DFT results

CdAlBiTe in R3m, temperature: 600, bands: hse06, carriers: electrons, doping: 19 / AMSET without the carriers' screening of phonons (r2SCAN's bands fitted to HSE06's, without spin-orbit coupling) / relative contribution of polar optical phonons to electron scattering in the pure crystal at 600 K: 92 % / 1/τ_POP (electrons, pure crystal, 600 K): 15.0 per ps / n-type Seebeck coefficient S (10¹⁹ cm⁻³, 600 K, AMSET): -75 μV/K